Simulation summary

formula	symmetry	method	result	expt.
Mg5Tl2	Ibam	r²SCAN	G-modulus 19.5 GPa; Young's modulus 50.9 GPa; ν 0.30; density 5.48 g/cm3; inverse volume compressibility 43.3 GPa; A_U 0.41	density = 5.43 g/cm³ (Mg5Ga2 type, powder, X-ray density)
LiTl3Pu2S6	C2/m	r2SCAN+rVV10	effective mass of holes in a direction inclined at 5° to [10−1] 0.69 m_0; effective mass of holes in a direction inclined at 13° to [101] 3.3 m_0; effective mass of holes in the b direction 50 m_0	-